Calculated properties

Within DFT-r2SCAN, MgZrS₂ (P6₃/mmc) is found to have a theoretical energy gap of 0.6 eV.
Within DFT-HSE06, Y₂Te₂S (Immm) is found to have a theoretical energy gap of 0.6 eV.
La₂Pa₄O₁₃ (C2/m) was studied in DFT-r2SCAN, where its mass density equals 9.44 g/cm3 and its cohesive energy equals 7.54 eV/atom.
Within DFT-r2SCAN, W₃OsAl₂Si₆ (P4/mmm) is found to have a heat of formation of -0.4 eV/atom.